PBEsol run on Al6Cu3Co (P3m1) finished: electronic density of states near the Fermi level (within about 0.2 eV) = 0.192 states/eV per atom
r2SCAN run on Cu3YS3 (P-31m) finished: incompressibility = 87 GPa
r2SCAN run on TiAuZn (P-62m) finished: total ms (with SOC) = 0.24 μB per formula unit
r2SCAN with HSE06 band edges run on Zn2AlO2N (Cmc21), Mg on Al's site, in equilibrium with the phases into which the crystal would decompose (remark: further charges may be stable) finished: formation energy with the Fermi level at midgap = 2.26 eV
HSE06 run on cubic AlAs finished: computed Eg = 2.2 eV; vs expt.: band gap 2.2 eV (298 K)
r2SCAN+rVV10 run on Fm-3m Pd(100) on Cm InGa3N4(010) [wurtzite (11-20)] finished: shortest film–substrate distance = 2.03 Å, interfacial dipole energy = 0.474 eV
r2SCAN run on MgAg2GeS4 (I-4) finished: average volume per atom = 22 A^3/atom
r2SCAN run on CaYZnIn (P4mm) finished: mean-field ordering temperature = 70 K, TCW = 70 K, total magnon bandwidth W_mag = 254 meV
r2SCAN run on Cl interstitial at the NiSi/Si interface with NiSi(101) ∥ Si(111), sheet concentration of 0.97×10¹⁴ atoms/cm² (remark: another sort of site lies lower; an idealized interface; this method failed its lab check) finished: segregation energy from bulk Si = -2.48 eV, dopant energy at the interface relative to that in bulk NiSi = -3.46 eV, ΔSBH for electrons (doped − undoped) = 0.11 eV
r2SCAN run on BaRh2 (Fd-3m) finished: incompressibility = 105 GPa
r2SCAN+U run on NpYLi2F8 (I-4) finished: formation energy from the elements = -3.9 eV per atom
r2SCAN run on Ru4U2Y3(20-3) slab (C2/m) finished: γ_surf = 1.3 J m⁻²
r2SCAN+rVV10 run on SrLaCuSeS2 (Cmcm) finished: lanthanum 5d occupation number per atom = 1.9, lanthanum 4f occupation number per atom = 0.2, occupied La 4f band centre relative to the VBM = -1.48 eV, copper 3d occupation number per atom = 9.7, occupied Cu 3d band centre relative to the VBM = -1.67 eV, selenium 4p occupation number per atom = 5.0
r2SCAN+rVV10 run on In(101) in contact with LaAlO3(10−14) (remark: this method failed a lab check: a work of adhesion's change between two substrates) finished: interface separation energy = 0.67 J m⁻², adhesion energy Wad (capped at twice the metal's surface energy) = 0.67 J m⁻², angle of contact = 72 °
HSE06 run on Nb3AgO8 (Ibam), W_{Nb} center, crystallographic position 8j, x/a = 0.24, y/b = 0.23, z/c = 0 finished: donor level (+1/0) above Ev = 2.51 eV, donor level (+1/0) below Ec = 0.53 eV
r2SCAN with HSE06 band edges run on K3VO3S (P21/m), K vacancy, site 2e at 0.72 0.25 0.22 (remark: further charges may be stable) finished: acceptor level (0/−1) above Ev = 1.12 eV, acceptor level (0/−1) below Ec = 3.21 eV
r2SCAN run on CuNiCaAs2 (I-4m2) finished: mean atoms-in-molecules (AIM) charge on Ca = 1.42 e, mean atoms-in-molecules (AIM) charge on Ni = -0.05 e, mean atoms-in-molecules (AIM) charge on Cu = 0.12 e, mean atoms-in-molecules (AIM) charge on As = -0.74 e
diffusion Monte Carlo on cohesion (with LDA's fixed nodes, against r2SCAN+rVV10) run on ZrScO2N (Ibca) finished: DMC correction to the cohesive energy = -0.19 eV per atom
r2SCAN run on Ta4Sb (I4/m) finished: average volume per atom = 19 A^3/atom
r2SCAN+rVV10 with HSE06 band edges run on InScSe2 (R3m), N_{Se} center, Wyckoff position 3a at (0, 0, 0.6), chemical potentials most favourable to the defect finished: formation energy with the Fermi level at midgap = 0.70 eV
LDA run on GaAg2YSi (Cmcm) finished: electronic density of states near the Fermi level (within about 0.4 eV) = 0.346 states/eV per atom
r2SCAN with HSE06 band edges run on δ′-SrSiO3, V_{O} center, 4e (0.4, 0.63, 0.55) (remark: further charges may be stable) finished: luminescence band width at 300 K for capture of an electron by the defect with charge +1 = 0.82 eV
HSE12 run on SiGe3S4Se4 (P1) finished: computed Eg = 3.5 eV
r2SCAN with HSE06 band edges run on ScBiSr2O6 (P2_1/c), Zr_{Sc} center, under the most favorable growth conditions for the defect finished: formation energy E_f of the defect with charge +1 for a Fermi level at the top of the valence band = -2.10 eV